Computed values

Compound; Symmetry; Theory; Sommerfeld constant [mJ/(mol K²)]
ReRh5Ni2; I4/mmm, no. 139; PBEsol+DMFT; 31.960
Mo2Co3Cu; R-3m, no. 166; PBEsol+DMFT; 39.678